## FeRhO3 (R-3, no. 148)
r²SCAN+U results
net magnetic moment per magnetic atom with unconstrained spin directions: 0.00 μB